Simulation summary

## BaSrBi5Sb (space group P4/mmm)
DFT-PBEsol results
volume of the conventional unit cell (8 atoms): 251.3 Å³

## Sr-Pt-Zn-Al compound SrPt$_2$ZnAl (space group I$\bar{4}$m2)
MACE-MPA-0 (machine-learned potential) results
volume of the conventional unit cell (Z = 2): 203.0 Å³